Calculated properties

tetragonal LaMnIn₅ in P4/mmm / DFT (PBEsol) (remark: other calculations of this phase find no net moment) / M_tot: 2.83 μB per formula unit
rhombohedral CoPt in R3̄m / DFT (r2SCAN) / M_tot: 2.25 μB per formula unit
rhombohedral RbBiSc₂O₆ in R3̄ / DFT (r2SCAN) / M_tot: 0.00 μB per formula unit
trigonal PdFe in P3̄m1 / TPSS / M_tot: 3.16 μB per formula unit
orthorhombic MgAl₂O₄ (magnesium aluminum oxide) in Imma / r²SCANh / M_tot: 0.00 μB per formula unit
tetragonal Zr₂AgH₂ in I4/mmm / r²SCAN+D3 / M_tot: 0.00 μB per formula unit
orthorhombic Lu₂NiIn₂Sn₄ in Cmmm / DFT (r2SCAN) / M_tot: 0.00 μB per formula unit
tetragonal LaMn₃AlN₄ in I4₁/a / hybrid DFT (HSE06) / M_tot: 0.00 μB per formula unit